Simulation summary

| crystal | symmetry | theory | result |
|---|---|---|---|
| MgNiMoO(PO₄)₂ | Pnma | r2SCAN+U shifted to the HSE06 gap | refractive index at 589 nm (along a) 1.90; refractive index at 589 nm (along b) 1.92; refractive index at 589 nm (along c) 1.94 |
| RbCoRhCl₆ | C2 | r2SCAN+U+rVV10 shifted to the HSE06 gap | refractive index at 589 nm (along c) 1.85; refractive index at 589 nm (along a) 1.92; refractive index at 589 nm (along b) 1.92 |
| La₂AuGaSe₅ | Cmc2₁ | r2SCAN+rVV10 shifted to the HSE06 gap | refractive index at 589 nm (along a) 3.67; refractive index at 589 nm (along b) 3.39; refractive index at 589 nm (along c) 3.49 |
| Ba₂CoO₄ | Cmcm | r2SCAN+U shifted to the HSE06 gap | refractive index at 589 nm (along a) 2.02; refractive index at 589 nm (along b) 1.97; refractive index at 589 nm (along c) 2.00 |
| Tl₂VSe₂F | P2₁/m | r2SCAN shifted to the HSE06 gap | refractive index at 589 nm (along b) 2.59; refractive index at 589 nm (nearly perpendicular to the bc plane) 2.83; refractive index at 589 nm (at 8° from c) 3.03 |
| Pa₂NpO₇ | R-3m | r2SCAN shifted to the HSE06 gap | refractive index at 589 nm (across c) 2.26; refractive index at 589 nm (along c) 2.28 |
| trichloroethane | Pnma | r2SCAN+rVV10 shifted to the HSE06 gap | refractive index at 589 nm (along a) 1.61; refractive index at 589 nm (along b) 1.71; refractive index at 589 nm (along c) 1.71 |
| CrHfNbO6 | P42nm | r2SCAN+U shifted to the HSE06 gap | refractive index at 589 nm (across c) 2.23; refractive index at 589 nm (along c) 2.36 |